Calculated properties

Task: estimate the DFT-r2SCAN result for InMo6S8 (R-3).
Answer: worst-axis ρ_0λ 52.2 ×10⁻¹⁶ Ω m²